DFT-r2SCAN run on monoclinic Ag1 Ga1 S2 Se2 Zn2 in Cm finished: unit cell volume (16 atoms) = 355.6 Å³
rev-vdW-DF2 run on triclinic tellurium monoiodide (TeI) in P-1 (remark: doubtful: it relaxed to a cell whose proportions differ from the given one's by over 8%) finished: conventional cell volume = 308.8 Å³, number of formula units Z = 4, volume per atom = 38.60 Å³
PET-OMat-S (machine-learned potential) run on trigonal Al2 As1 Sb1 in P3m1 finished: unit cell volume = 107.2 Å³, number of formula units Z = 1
r²SCAN+U run on orthorhombic Ce1 O6 Sc2 Y1 in Pmc2₁ finished: unit cell volume = 254.0 Å³, number of atoms in the cell = 20
DFT-r2SCAN run on BaCu in P63/mmc finished: unit cell volume = 286.9 Å³, number of formula units Z = 4, volume per atom = 35.86 Å³
PET-OMAD-S+D3(BJ) (machine-learned potential) run on CdHgSSe in P3m1 finished: unit cell volume = 103.5 Å³, number of formula units Z = 1
DFT-r2SCAN run on NaVO3 in Pnma finished: unit cell volume (Z = 4) = 291.2 Å³
MACE-MPA-0 (machine-learned potential) run on orthorhombic Ni1 Sc3 in Cmcm finished: unit cell volume = 328.4 Å³, number of atoms in the cell = 16
DFT-r2SCAN run on SrCaSeTe in R3m finished: cell volume (hexagonal axes) = 380.9 Å³, number of formula units Z = 3
BLYP+D3 run on β-lutetium pyrosilicate finished: unit cell volume = 284.0 Å³, number of formula units Z = 2
r²SCAN+D3(BJ) run on ε-indium monoselenide in P-6m2 finished: unit cell volume (Z = 4) = 236.7 Å³
SG4 run on orthorhombic Ni3 Ti2 in Cmcm finished: conventional cell volume = 249.0 Å³, number of atoms in the cell = 20
PBE0 run on wurtzite-stannite copper zinc silicon sulfide finished: unit-cell volume (Z = 2) = 292.6 Å³
MACE-MPA-0 (machine-learned potential) run on tetragonal Bi1 O1 Sb1 Zn1 in P4/nmm finished: unit cell volume = 163.0 Å³, number of formula units Z = 2
DFT-HSE06 run on tetragonal Bi1 O1 P1 Sr4 in I4mm finished: conventional cell volume (14 atoms) = 411.9 Å³
r²SCAN+rVV10 run on trigonal C1 Cu1 Nb1 O5 in P-3 finished: unit-cell volume (80 atoms) = 1054 Å³
DFT-PBEsol run on xenotime YPO4 in I41/amd finished: cell volume = 285.2 Å³, number of atoms in the cell = 24
DFT (LDA) run on hexagonal Ag1 Cu1 In2 in P-6m2 finished: unit cell volume (Z = 1) = 71.70 Å³
r²SCAN+rVV10 run on WMoS4 in P-6m2 finished: unit cell volume = 108.6 Å³, number of atoms in the cell = 6
SevenNet-l3i5 (machine-learned potential) run on orthorhombic Bi1 Fe1 I1 in Pmn2₁ finished: cell volume (Z = 2) = 142.9 Å³
DFT-r2SCAN run on tetragonal In4 N5 Sc1 in I4/m finished: cell volume V = 247.9 Å³, number of formula units Z = 2
r²SCANh+SOC run on tetragonal Pb1 S1 Se1 Sn2 Te1 in I4mm finished: cell volume V = 350.9 Å³, number of formula units Z = 2, volume per atom = 29.24 Å³
DFT-r2SCAN run on SrZn in Pnma finished: unit cell volume = 251.3 Å³, number of atoms in the cell = 8, volume per atom = 31.41 Å³
DFT-PBE run on NaFeNb2O6 in P4/mmm finished: unit-cell volume (10 atoms) = 125.2 Å³